[PBEsol+DMFT] Ta₄FeP [P4/mcc, No. 124], biaxial ε∥ = +2.4%, (001) plane: electronic heat capacity coefficient γ = 15.108 mJ/(mol K²)
[PBEsol+DMFT] CrB₂ [R3̄m, No. 166], (112̄0) surface plane, 4.3 Å thin film: electronic heat capacity coefficient γ = 6.261 mJ/(mol K²)
[PBEsol+DMFT] LiRuO₃ [P2₁/m, No. 11]: electronic heat capacity coefficient γ = 9.875 mJ/(mol K²)
[PBEsol+DMFT] alpha2-Ti₃Al: electronic heat capacity coefficient γ = 7.808 mJ/(mol K²)
[PBEsol+DMFT] BaSrRhGe [R3m, No. 160], biaxial ε∥ = -3%, (0001) plane: electronic heat capacity coefficient γ = 12.708 mJ/(mol K²)
[PBEsol+DMFT] ZrNbSe4 [P2/m]: electronic heat capacity coefficient γ = 6.960 mJ/(mol K²)
[PBEsol+DMFT] VPd₂Cu [Cmmm, No. 65]: electronic heat capacity coefficient γ = 12.480 mJ/(mol K²)
[PBEsol+DMFT] HfNbAs [P4/nmm]: electronic heat capacity coefficient γ = 4.179 mJ/(mol K²)
[PBEsol+DMFT] TiCoSi [Pnma, No. 62], at 2 GPa: electronic heat capacity coefficient γ = 7.344 mJ/(mol K²)
[PBEsol+DMFT] TaTiN [P31m]: electronic heat capacity coefficient γ = 2.436 mJ/(mol K²)
[PBEsol+DMFT] ZrTiN2 [P-3m1]: electronic heat capacity coefficient γ = 3.588 mJ/(mol K²)
[PBEsol+DMFT] MoVW₂Se₈ [P2, No. 3]: electronic heat capacity coefficient γ = 13.09 mJ/(mol K²)
[PBEsol+DMFT] NbAg₂ [Immm, No. 71]: electronic heat capacity coefficient γ = 4.893 mJ/(mol K²)
[PBEsol+DMFT] WMn₂Al [P4/mmm, No. 123], in the unit cell of WMn₂In: electronic heat capacity coefficient γ = 21.500 mJ/(mol K²)
[PBEsol+DMFT] Hf₆NiSe₂ [P6̄2m, No. 189]: electronic heat capacity coefficient γ = 10.872 mJ/(mol K²)
[PBEsol+DMFT] LiScRhPt [F4̄3m, No. 216], in the unit cell of MgScRhPt: electronic heat capacity coefficient γ = 3.220 mJ/(mol K²)